Calculated properties

Compound & Symmetry & System & Functional & Chemical isomer shift of antimony with respect to InSb [mm/s] & Sb Mössbauer quadrupole coupling constant e²qQ [mm/s] & Principal component of the electric field gradient at the antimony site [×10²¹ V/m²] & Sb-site field-gradient asymmetry parameter \\
\hline
La$_{2}$SbN & Pnma, No. 62 & 121Sb Mössbauer parameters & r2SCAN+rVV10 & 1.06 & -3.76 & 8.57 & 0.31 \\